DFT results

hexagonal Dy(OH)₃; r2SCAN (remark: 4f levels left out); energy above hull: 0.0 meV/atom; density: 5.94 g/cm³; vs observed: density 5.86 g/cm³
Rb₂TmTe₃O₁₂ in R-3m, No. 166; r2SCAN; volume: 15.8 Å³/atom
K₂Ce(PO₄)₂ in I4₁/amd, No. 141; r2SCAN0; formation energy: -2.82 eV/atom
Sr₀.₂₅₅Pb₀.₇₄₅S in Fm-3m, No. 225, random solid solution; HSE06; calculated band gap: 1.77 eV
intermetallic Sr₂₁In₈Pb₇ in Fm-3m, No. 225; r2SCAN; calculated band gap: 0.00 eV
Li₂TiIr₂ZnGa₂ in P-4m2, No. 115; r2SCAN; permittivity at 633 nm (ε1): 11; permittivity at 633 nm (ε2): 16
CrPSeS₃ in C2/m, No. 12; r2SCAN+rVV10 and PBEsol+U; strongest infrared line: 480 cm-1; strongest infrared line's intensity: 456 km/mol; total infrared intensity: 1766 km/mol; highest polar longitudinal frequency: 615 cm-1
β-B2O3 in Cmc21, Cl on O's site, site 4a at 0 0.25 0.93; r2SCAN with HSE06 band edges (remark: further charges may be stable); transition level above valence band (+1/-1): 6.16 eV; transition level below conduction band (+1/-1): 4.48 eV
amorphous AlN, Nb on Al's site, mean over sites; HSE06 (remark: this method missed its lab check in oxides; a learned potential made the glass); vertical level above valence band (charge 0 to +1): 1.67 eV; vertical level below conduction band (charge 0 to +1): 1.85 eV; vertical level above valence band (charge -1 to 0): 2.32 eV; vertical level below conduction band (charge -1 to 0): 1.22 eV
GeAl₂O₄ in Ama2, No. 40, neutral point defect Oᵢ, simulation box of 42 atoms; HSE06; calculated widest gap near the Fermi level: 5.123 eV; calculated gap between filled and empty levels: 5.123 eV
PtSi₄ (platinum silicide) in Ccce, No. 68, pressure: 5 GPa; r2SCAN; longest distance from Pt to its first shell of neighbours: 2.489 Å; change in volume: -3.173 %
TiSiGe in P2/c, No. 13, under biaxial strain of -3% in the (010) plane; r2SCAN; longest distance from Ti to its first shell of neighbours: 3.220 Å; strain normal to the (010) plane: 0.981 %
NiAlP (nickel aluminum phosphide) in F-43m, No. 216; SG4; bulk modulus: 151 GPa
stannite Cu2ZnGeS4 in I-42m, N on S's site, in the growth that favours it most; r2SCAN with HSE06 band edges; formation energy with Fermi level at valence band top (charge 0): 2.40 eV; formation energy with Fermi level at valence band top (charge -1): 3.15 eV
NbSeF₂ in Cmmm, No. 65; r2SCAN+rVV10; net magnetic moment: 0.00 μB/atom
BaCoRhO6 in P1; r2SCAN+U; hole mass (at 14° from the normal to the bc plane): 5.2 m_e; hole mass (at 13° from b): 7.3 m_e; hole mass (at 18° from c): 14 m_e
La2InSn in Amm2; r2SCAN; field gradient Vzz (In): -11.1 ×10²¹ V/m²; field gradient's asymmetry (In): 0.78; quadrupole coupling size (In): 207 MHz; highest NQR line (In): 32.7 MHz; field gradient Vzz (Sn): -9.90 ×10²¹ V/m²; field gradient's asymmetry (Sn): 0.55
TiAgF₆ (titanium silver fluoride) in P-1, No. 2, under biaxial strain of +0.5% in the (001) plane; BLYP; largest spin moment on one atom: 0.603 μB
K₃NiOs₂O₉ (potassium nickel osmium oxide) in P-3m1, No. 164; r2SCAN+U; formation energy: -1.50 eV/atom
RbPSe₂S in Immm, No. 71; r2SCAN+rVV10; distance to the next valence band: 0.15 eV
La₄RuSeS₂ in P2/m, No. 10; r2SCAN+rVV10; resistivity times mean free path along worst axis: 33.1 ×10⁻¹⁶ Ω m²
tetragonal Rb2TeI6 in P4/mnc; r2SCAN with spin–orbit coupling; valence spin splitting: 0.00 meV; valence spin splitting coefficient α: 0.00 eV Å; conduction spin splitting: 0.00 meV; conduction spin splitting coefficient α: 0.00 eV Å
C₁₀H₁₂N₄OS in P-1, No. 2; r2SCAN+rVV10; electron density of states mass: 5.0 m_e; effective density of conduction states at 300 K: 2.8e+20 per cm³; distance to the next conduction band: 0.19 eV; hole mass: 6.4 m_e; hole density of states mass: 8.1 m_e; effective density of valence states at 300 K: 5.8e+20 per cm³
tetragonal AgGaS₂; r2SCAN+D3; longitudinal speed of sound: 4.52 km/s; transverse speed of sound: 2.00 km/s; Debye temperature: 240 K; vs observed: Debye temperature 255 K (T → 0 K)
SrBi₂O₄ (strontium bismuth oxide) in C2/m, No. 12, point defect Ni_Bi, Wyckoff position 4i (0.42, 0, 0.73); HSE06; emission width at 300 K (electron capture at charge 0): 0.74 eV
intermetallic HoRhSn in P-62m, No. 189, 119Sn Mössbauer spectrum; r2SCAN; isomer shift against CaSnO3 or SnO2 (Sn): 1.69 mm/s; quadrupole splitting (Sn): 0.77 mm/s; field gradient Vzz (Sn): -8.68 ×10²¹ V/m²; field gradient's asymmetry (Sn): 0.69
H₂TeO₄ in P2₁/c, No. 14; r2SCAN+rVV10; mean electron effective mass: 0.59 m_e
Sr2ZnAl3 in Pmm2; r2SCAN; volume: 26.3 Å³/atom
Pnnm FeSe2(101) on I-42d CuInS2(101); r2SCAN+rVV10; work of separation: 0.497 J/m²; shortest distance across: 2.26 Å; interface dipole: -0.369 eV
crystalline Ta electrode on amorphous HfSiO₄, with 7 O/nm² at the interface; r2SCAN with HSE06 band edges (remark: a learned potential made the glass; doubtful); hole barrier: 4.571 eV
largely disordered Al₃Pt electrode on amorphous ZrO₂, with 7 O/nm² at the interface; r2SCAN (remark: a learned potential made the glass; this method failed its lab check); effective work function: 3.393 eV
GeIrO₄ in Cmmm, No. 65; r2SCAN; colour CIELAB (L*): 46; colour CIELAB (a*): -4; colour CIELAB (b*): -10; colour CIELAB (C*): 11